Within r2SCAN+U, CuPdO2 (Pmna) is found to have a Debye-averaged speed of sound of 2.57 km s⁻¹, a maximum speed of sound in any direction of 7.26 km s⁻¹, a slowest speed of sound in any crystal direction of 1.49 km s⁻¹, an acoustic impedance Z (polycrystal) of 40.6 MRayl and a minimum lattice thermal conductivity at 300 K (Cahill model) of 0.98 W/m-K. Sr5Bi3 (P63/mcm) was studied in r2SCAN+rVV10 (remark: metallic, and in good metals electrons carry most of the heat), where its Debye-averaged speed of sound equals 2.11 km s⁻¹, its maximum speed of sound in any direction equals 3.64 km s⁻¹, its slowest speed of sound in any crystal direction equals 1.72 km s⁻¹, its acoustic impedance Z (polycrystal) equals 18.7 MRayl and its minimum lattice thermal conductivity at 300 K (Cahill model) equals 0.34 W/m-K.